Zr5C3N2 (R-3m, no. 166), (10-11) surface, top layer C, then Zr, N, Zr and Zr and, on the other side, top layer N, then Zr, C, C, Zr and Zr by r2SCAN -> mean surface excess energy per unit area 3.22 J/m^2, mean surface stress (fxx + fyy)/2 (tension positive) 0.0 N/m
Mg2AuAl (P63/mmc, no. 194), (10-10) surface, top layer 2 Al, then Mg2Au and, on the other side, top layer Mg2Au, then Mg2Au by r2SCAN -> mean surface excess energy per unit area 1.19 J/m^2, mean surface stress (fxx + fyy)/2 (tension positive) 0.9 N/m
Th3Tl5 (Cmcm), (001) surface, ending in ThTl3 over Tl and, on the other side, ending in Tl over 2 Th by r2SCAN -> mean surface excess energy per unit area 1.02 J/m^2, mean surface stress (fxx + fyy)/2 (tension positive) 2.0 N/m
Cu7Si (Fm-3m, no. 225), (111) surface, top layer Cu3Si, then 4 Cu and, on the other side, top layer 4 Cu, then Cu3Si by r2SCAN -> mean surface excess energy per unit area 1.43 J/m^2, mean surface stress (fxx + fyy)/2 (tension positive) 2.6 N/m
Ba7Bi3O2 (I4/mmm, no. 139), (103) surface, top layer Bi, then Ba and, on the other side, top layer Ba, then BaO by r²SCAN+rVV10 -> mean surface excess energy per unit area 0.59 J/m^2, mean surface stress (fxx + fyy)/2 (tension positive) 0.4 N/m
BaSrAs2 (P-62m, no. 189), (10-11) surface, top layer half a plane of Sr, then BaAs by r²SCAN+rVV10 -> mean surface excess energy per unit area 0.77 J/m^2, E − E_VBM of occupied surface states 0.40 eV, mean surface stress (fxx + fyy)/2 (tension positive) 0.4 N/m
Ba19In9N9 (C2/m, no. 12), (100) surface, top layer 2 Ba, then N and, on the other side, top layer Ba, then In by r²SCAN+rVV10 -> mean surface excess energy per unit area 0.57 J/m^2, mean surface stress (fxx + fyy)/2 (tension positive) 0.4 N/m
Ba3Fe2PtO9 (C2/m, no. 12), (100) surface, top layer Fe, then Ba2O6 by r2SCAN -> mean surface excess energy per unit area 1.07 J/m^2, mean surface stress (fxx + fyy)/2 (tension positive) -1.3 N/m